First-principles data

formula & symmetry & theory & remark & result \\
\hline
Na2AgCr2O8 & P-1 & HSE & - & net moment 0.00 μB/formula unit \\
GdMnCu4 intermetallic & No. 65 & r²SCAN & the magnetic order is undecided & magnetic moment 0.00 μB per formula unit \\
mercury zinc lead antimonide HgZnPb2Sb4 & No. 82 & r2SCAN+rVV10 & - & magnetic moment 0.00 μB per formula unit \\
RuSrSiO5 & No. 15 & r²SCAN & - & magnetic moment per formula unit 0.00 μB \\
wolframite-type iron(III) niobate & - & r²SCAN & not the ground state & total spin moment 5.00 μB per formula unit \\
calcium manganese vanadium oxide Ca2MnV2O8 & No. 12 & GGA-PBEsol & another spin order may be lower & net moment per formula unit 4.94 μB \\
CrGe2F6 & No. 2 & LDA+U & another spin order may be lower & magnetic moment 4.00 μB/formula unit \\
cerium cobalt antimonide CeCoSb2 & No. 129 & mBEEF & - & magnetic moment per formula unit 1.90 μB \\
calcium silver bismuth selenide Ca7Ag16BiSe16 & No. 164 & r2SCANh & - & magnetic moment per formula unit 0.00 μB \\
manganese(III) fluoride & No. 83 & r2SCAN+U & - & total magnetic moment 4.0 μB per formula unit \\
CsPb intermetallic & No. 15 & GGA-PBE & - & total magnetic moment 0.00 μB per formula unit \\
Ba7YbO16 & No. 8 & PBE0 & the magnetic order is undecided & total spin moment 2.00 μB/formula unit \\